Laboratory data

Pt (fcc, Fm-3m, 4 atoms per cell) | measured | unit cell volume 60 Å³